r²SCAN+U+rVV10 run on nickel(II) metavanadate (#15), (310)-oriented surface finished: γ_surf = 0.7 J/m²